Computed values

Cu2ScAlSe4 (I-42m), +0.5% biaxial strain in the (001) plane by PET-MAD-S 1.6 (machine-learned potential) => V/N 22.9 Å^3/atom
lead osmium oxide Pb4Os6O19 (I23, no. 197) by DFT-r2SCAN => V/N 13.5 Å^3/atom
GdCuOS (P4/nmm) by DFT-r2SCAN => V/N 15.5 Å^3/atom
intermetallic InGa2Bi3 (P2/m, no. 10) by DFT-PBEsol => V/N 26.2 Å^3/atom
ilmenite-type ZnTiO3 (R-3), +1% biaxial strain in the (0001) plane by DFT-HSE06 => V/N 10.5 Å^3/atom
cesium yttrium thallium iodide CsYTl2I6 (R3, no. 146) by PET-OMat-S (machine-learned potential) => V/N 52.2 Å^3/atom
V3HfC2N2 (Pmmm, no. 47) by DFT-PBEsol => V/N 9.5 Å^3/atom
Cs2Se (Pnma) by DFT-r2SCAN => V/N 44.8 Å^3/atom